First-principles data

formula  space group  system  method  average Mössbauer isomer shift with respect to the iridium-189 source [mm/s]
Y3Os8B6  Fmmm  189Os Mössbauer spectrum  r2SCAN  -0.31
RbAgOsCl6  P1  189Os Mössbauer spectrum  r²SCAN+rVV10  1.02